Calculated properties

Within r²SCAN, rhombohedral Ag4MgAs2 [R-3m] is found to have an energy above hull of 137 meV/atom, a cohesive energy of 2.77 eV/atom, a states at Fermi level of 0.09 per eV per atom, an unenhanced Sommerfeld coefficient of 1.54 mJ/(mol K²) and a density of 7.78 g/cm³. Within r²SCAN, rhombohedral FeMn3W2 [R-3m] is found to have an energy above hull of 142 meV/atom, a cohesive energy of 4.91 eV/atom, a states at Fermi level of 0.73 per eV per atom, an unenhanced Sommerfeld coefficient of 10.32 mJ/(mol K²), a density of 12.7 g/cm³ and a formation energy with spin-orbit coupling of 0.147 eV/atom. Within r²SCAN, cubic Rh4Y3Ge13 [Pm-3n] is found to have an energy above hull of 75 meV/atom, a cohesive energy of 4.75 eV/atom, a states at Fermi level of 0.27 per eV per atom, an unenhanced Sommerfeld coefficient of 13.0 mJ/(mol K²) and a density of 7.48 g/cm³. Within r²SCAN, monoclinic Al3Au5Ag2 [C2/c] is found to have an energy above hull of 36 meV/atom, a cohesive energy of 3.61 eV/atom, a states at Fermi level of 0.23 per eV per atom, an unenhanced Sommerfeld coefficient of 5.4 mJ/(mol K²), a density of 12.63 g/cm³ and a formation energy with spin-orbit coupling of -0.266 eV/atom. Within r²SCAN, tetragonal IrEu4 [I41/amd] is found to have an energy above hull of 0.0 meV/atom, a cohesive energy of 3.48 eV/atom, a states at Fermi level of 0.90 per eV per atom, an unenhanced Sommerfeld coefficient of 10.60 mJ/(mol K²), a density of 7.67 g/cm³ and a formation energy with spin-orbit coupling of -0.300 eV/atom. tetragonal Co2HoB2 [I4/mmm] was studied in r²SCAN, where its energy above hull equals 0.0 meV/atom, its states at Fermi level equals 0.29 per eV per atom, its unenhanced Sommerfeld coefficient equals 3.35 mJ/(mol K²) and its density equals 8.79 g/cm³. Within r²SCAN, tetragonal Pt5CrAs [P4/mmm] is found to have an energy above hull of 18 meV/atom, a cohesive energy of 5.28 eV/atom, a states at Fermi level of 0.80 per eV per atom, an unenhanced Sommerfeld coefficient of 13.23 mJ/(mol K²), a density of 16.6 g/cm³ and a formation energy with spin-orbit coupling of -0.279 eV/atom. Within r²SCAN, hexagonal Zn3PdY3Si2 [P-62m] is found to have an energy above hull of 0.0 meV/atom, a cohesive energy of 4.10 eV/atom, a states at Fermi level of 0.42 per eV per atom, an unenhanced Sommerfeld coefficient of 8.91 mJ/(mol K²) and a density of 6.02 g/cm³. monoclinic GaY5Se5 [C2/m] was studied in r2SCAN+rVV10, where its energy above hull equals 43 meV/atom, its cohesive energy equals 5.39 eV/atom, its states at Fermi level equals 0.11 per eV per atom, its unenhanced Sommerfeld coefficient equals 3.0 mJ/(mol K²) and its density equals 5.23 g/cm³. orthorhombic Al7Ni5Y [Imm2] was studied in r²SCAN, where its energy above hull equals 60 meV/atom, its cohesive energy equals 4.65 eV/atom, its states at Fermi level equals 0.32 per eV per atom, its unenhanced Sommerfeld coefficient equals 9.9 mJ/(mol K²) and its density equals 5.30 g/cm³. rhombohedral Sn6Pd5Mg4 [R3m] was studied in r²SCAN, where its energy above hull equals 1 meV/atom, its cohesive energy equals 3.65 eV/atom, its states at Fermi level equals 0.39 per eV per atom, its unenhanced Sommerfeld coefficient equals 13.7 mJ/(mol K²), its density equals 7.02 g/cm³ and its formation energy with spin-orbit coupling equals -0.514 eV/atom. orthorhombic La4GaCBi [Cmcm] was studied in r²SCAN, where its energy above hull equals 50 meV/atom, its cohesive energy equals 4.69 eV/atom, its states at Fermi level equals 0.27 per eV per atom, its unenhanced Sommerfeld coefficient equals 4.41 mJ/(mol K²), its density equals 6.48 g/cm³ and its formation energy with spin-orbit coupling equals -0.618 eV/atom. Within r²SCAN, monoclinic CoTi3Te [P21/m] is found to have an energy above hull of 125 meV/atom, a cohesive energy of 4.60 eV/atom, a states at Fermi level of 0.61 per eV per atom, an unenhanced Sommerfeld coefficient of 7.25 mJ/(mol K²), a density of 6.40 g/cm³ and a formation energy with spin-orbit coupling of -0.389 eV/atom. Within r²SCAN, tetragonal AgCsF3 [I4/mmm] is found to have an energy above hull of 0.0 meV/atom, a cohesive energy of 3.32 eV/atom, a states at Fermi level of 0.17 per eV per atom, an unenhanced Sommerfeld coefficient of 2.05 mJ/(mol K²) and a density of 5.61 g/cm³. Within r2SCAN+rVV10, monoclinic Pu2ThRb3Se6 [C2/m] is found to have an energy above hull of 0.0 meV/atom, a cohesive energy of 4.55 eV/atom, a states at Fermi level of 0.74 per eV per atom, an unenhanced Sommerfeld coefficient of 21.0 mJ/(mol K²), a density of 6.22 g/cm³ and a formation energy with spin-orbit coupling of -1.817 eV/atom. Within r²SCAN, tetragonal Ni4YP3 [P4/mmm] is found to have an energy above hull of 23 meV/atom, a cohesive energy of 4.97 eV/atom, a states at Fermi level of 0.56 per eV per atom, an unenhanced Sommerfeld coefficient of 10.56 mJ/(mol K²) and a density of 6.61 g/cm³.